{"compound": "monoclinic Al3GaCu6", "space_group": "P21/m, monoclinic", "method": "r2SCAN", "Fermi-level density of states [per eV per atom]": 0.23}
{"compound": "Pd2PtBi", "space_group": "P4/mmm", "method": "r2SCAN", "Fermi-level density of states [per eV per atom]": 0.87}